With r²SCAN, we obtain for the (100) surface of Fe2VSi (Fm-3m) (top layer a half layer of Fe, then VSi) an E_surf of 3.07 J/m^2.
Calculations on Fe4PtPdNi2 (Cmmm) (at 2.5 GPa) with TASK yield a net spin moment of 1.80 μ_B/atom.
With r2SCAN with hybrid band edges, we obtain for Si0.5Zr0.5O1.45N0.36 on GaN (remark: a learned potential made the glass) a valence band discontinuity ΔEv (positive if higher in GaN) of 0.455 eV.
Calculations on the (100) surface of tetragonal double perovskite strontium zinc tungstate (11.1 Å film) with vdW-DF3-opt1 (remark: doubtful: it includes the strain energy of another functional's geometry) yield an E_surf of 1.31 J/m^2.
With r2SCAN with HSE06 band edges, we obtain for a missing calcium atom in calcium selenogallate (Fddd) (site 8b at 0.12 0.12 0.62, in the growth that favours it most) a formation energy E_f of the defect with charge +3 for a Fermi level at the top of the valence band of 1.43 eV, a formation energy E_f of the defect with charge +1 for a Fermi level at the top of the valence band of 2.00 eV, a formation energy E_f of the defect with charge 0 for a Fermi level at the top of the valence band of 1.92 eV, a formation energy E_f of the defect with charge -1 for a Fermi level at the top of the valence band of 2.59 eV and a formation energy E_f of the defect with charge -2 for a Fermi level at the top of the valence band of 3.37 eV.
With r²SCAN, we obtain for YSc4Ni5 (P4/mmm) a bulk modulus of 110 GPa.
Calculations on HfTi3Sn8 (P422) with optPBE-vdW (remark: doubtful: the cell and its end members may not have kept one structure) yield an energy relative to the composition-weighted average of HfSn2 and TiSn2 in their I4/mcm forms of 2.943 meV per atom.
With r2SCAN+U, we obtain for Bi2NiPdO6 (P21/c) a mean Bader charge on bismuth atoms of 1.98 e, a mean Bader charge on nickel atoms of 1.35 e, a mean Bader charge on palladium atoms of 1.43 e and a mean Bader charge on oxygen atoms of -1.12 e.
Calculations on Ba4Fe3O10 (I4/mmm) with r2SCAN+U yield an average QTAIM atomic volume of Ba of 21.3 Å^3, an average QTAIM atomic volume of Fe of 7.1 Å^3 and an average QTAIM atomic volume of O of 12.3 Å^3.
Calculations on Sc2AuSn (I4/mmm) with r²SCAN yield an interband ε2 averaged over 800–2500 nm of 23.
With r²SCAN, we obtain for erbium ruthenate (Fd-3m) a centroid of the phonon DOS of 352 1/cm, a TD derived from the average phonon frequency of 675 K, a width of the largest phonon bandgap of 22 1/cm, a zero-point energy correction of 65.4 meV per atom and a specific isochoric heat capacity cv at T = 298 K of 0.325 J/g·K.
Calculations on Ti2V3Rh (R-3m) with PBEsol yield a DOS within ~0.2 eV of EF of 0.670 states/eV per atom, a G_Hill of 70.53 GPa, a Young's modulus E in the Hill approximation of 188.1 GPa, a C11 of 262.5 GPa, a C12 of 128.3 GPa and a C13 of 154.5 GPa.